Computed values

SrMo4O12 [Im-3m] by r2SCAN+U => mean atomic volume 13 Å³ per atom